DFT results

crystal, symmetry, theory, mh* in the heaviest direction [m_e], effective hole mass for density of states calculations [m_e], 300 K effective density of valence-band states NV [cm^-3], measured
Cu3AsO4, No. 121, HSE06 + spin-orbit coupling, 6.5, 6.1, 3.8e+20, -
InSe, No. 139, HSE06 + spin-orbit coupling, 0.51, 0.58, 1.1e+19, "InSe (γ, R3m): hole mass = 0.73 m_e (in the basal plane, photoluminescence)"
In3CuAs2Se2, No. 115, HSE06 + spin-orbit coupling, 0.67, 0.85, 2e+19, -